Computed values

Within rev-vdW-DF2, tetragonal BF2 (P42/mnm) is found to have a structural energy difference relative to the P21/c form of 1193 meV/atom.